DFT results

MgCdSi2P4 (#82) by DFT-PBEsol -> ΔHf -0.3 eV atom⁻¹
SrPtPoO6 (#149) by DFT-r2SCAN -> ΔHf -1.4 eV atom⁻¹